Calculated properties

an independent-particle absorption spectrum (r2SCAN, shifted to HSE06's gap) predicts that SrGe2O5 (space group Pbam) has a theoretical optical absorption edge minus bandgap of 0.28 eV, a birefringence value (Δn) at λ = 589 nm of 0.071 and an index of refraction at 589 nm of 1.89.
an independent-particle absorption spectrum (r2SCAN, shifted to HSE06's gap) gives La2Sn2O7 pyrochlore (gap: HSE06, wavelength: 589, thickness: 500) a theoretical optical absorption edge minus bandgap of 0.49 eV, an index of refraction at 589 nm of 2.02 and a birefringence value (Δn) at λ = 589 nm of 0.000.